crystal; symmetry; method; remark; net magnetic moment [μB per formula unit]
Zr2V; No. 191; HSE06 hybrid DFT; another spin order may be lower; 1.14